Crystal, Space group, Case, Method, B0 [GPa], experiment
Sr2TiO(PO4)2, "Cc, No. 9", -, r2SCAN, 106, -
MnPdNi5, "Imm2, No. 44", -, PET-OMat-S (machine-learned potential), 225, -
Li3MgCu2GaSi, P-4m2, -, r2SCAN, 72, -
RbLiZnF6, P312, -, PET-MAD-S 1.6 (machine-learned potential), 27, -
Cr2MoVN4, "P-6m2, No. 187", "ordered, space group P-6m2, 9% unlike pairs", PET-OMat-S (machine-learned potential), 319, -
CaRhN, P42/mmc, -, r2SCAN, 109, -
BaCu2V2O8, "I-42d, No. 122", -, r2SCAN+U, 67, -
Mg3MnS4, P2/c, -, r2SCAN, 81, -
ZrRhSb, "F-43m, No. 216", -, r2SCAN, 149, -
CdSc2SnO6, R3, on the lattice of MgSc2SnO6, PBEsol, 220, -
BaGa2SeSTe2, "Ama2, No. 40", -, PET-MAD-S 1.6 (machine-learned potential), 27, -
CaLa2Al9, "R-3m, No. 166", -, r2SCAN, 68, -
SrGa2Te2Se2, Cccm, -, r2SCAN+rVV10, 32, -
TlNO3-III, Pnma, -, r2SCAN, 29, bulk modulus = 23.5 GPa
Fe3Cr2Si3O12, "Cc, No. 9", -, r2SCAN+U, 169, -
Cd3ZnTe3S, "Pmm2, No. 25", -, MACE-MPA-0 (machine-learned potential), 38, -
Ag2HgSnSTe3, Cm, -, SG4, 39, -
Ca2(O2)F2, C2/m, -, r2SCAN, 94, -
La3Mg2Zn7, "R-3m, No. 166", -, r2SCAN, 59, -
Tl2GeCl5Br, "I4mm, No. 107", -, PBEsol, 18, -
C24H26Br2Si2, "P-1, No. 2", -, r2SCAN+rVV10, 10, -
C10H8B2N4F4, "C2/m, No. 12", -, r2SCAN+rVV10, 16, -
dimethyltellurium diiodide (C2H6TeI2), "C2/c, No. 15", -, r2SCAN+rVV10, 9, -
CeMnFeB6, "Pbam, No. 55", -, r2SCAN, 187, -